First-principles data

1. calcite-type InBO₃: PBEsol, with HSE06's band energies (remark: not converged) momentum relaxation time of holes 6 fs, hole mobility along c, where the crystal is tetragonal, trigonal or hexagonal 3 cm²/(V s), hole mobility from full matrix elements, along the best axis 7 cm²/(V s), weighted hole mobility, the mobility times the density-of-states mass to the power 3/2 83 cm²/(V s), hole mobility in the basal plane, where the crystal is tetragonal, trigonal or hexagonal 7 cm²/(V s)